InCrO3 [Pnma], at 600 K by r²SCAN+U => lattice thermal conductivity 2.2 W/(m K), isotopically pure lattice thermal conductivity 2.2 W/(m K), lattice thermal conductivity in 100 nm grains 1.9 W/(m K), lattice thermal diffusivity 0.61 mm²/s, isochoric heat capacity 3.65 MJ/(m³ K), heat capacity weighted anharmonic linewidth percent of frequency 7.2
TmZn [Pm3̄m, cubic] by B3LYP => energy of formation -0.39 eV/atom
AgSbSe2 [R-3m] by r2SCAN => interband onset 0.77 eV, sunlight absorbed by an opaque piece 43 %, daylight through a 10 nm film 10 %, width of hyperbolic range 0.00 eV, mean interband ε2 from 800 to 2500 nm 5.8
OSr [P4/nmm, tetragonal] by rVV10 => highest zone-centre vibration of the computed cell 419.9 cm⁻¹
Ba3CmSe7 [Imm2] by r²SCAN+rVV10 => formation energy with spin-orbit coupling -1.739 eV/atom, states at Fermi level with spin-orbit coupling 0.55 per eV per atom
CuRb₂TaTe₄ [Fddd, orthorhombic] by r²SCAN+rVV10 => quadrupole coupling size (Cu) 7.84 MHz, highest NQR line (Cu) 3.97 MHz, field gradient Vzz (Ta) -9.19 ×10²¹ V/m², field gradient's asymmetry (Ta) 0.40, quadrupole coupling size (Ta) 705 MHz, highest NQR line (Ta) 149 MHz
BiN₃Sc₄ [P6₃/mmc, hexagonal] by r2SCAN => interband ε2 (3 eV) 3.7, interband ε2 (5 eV) 7.5
amorphous 76SnO₂-24SiO₂ (mol%) by r²SCAN+rVV10 (remark: a learned potential made the glass) => density 5.43 g/cm³
Al₂As₂In₃P₃ [Imm2, orthorhombic] by r²SCAN+rVV10 => volume 24.3 Å³/atom
CrS₃Sm [Pnma, orthorhombic] by r2SCAN => net moment without 4f moments 0.00 μB per formula unit
Br₄CsNbS [C2, monoclinic] by HSE06 => calculated band gap 2.65 eV
Mg₃Se₄Zn (331) [P4̄3m, cubic] by r2SCAN => surface energy 0.66 J/m2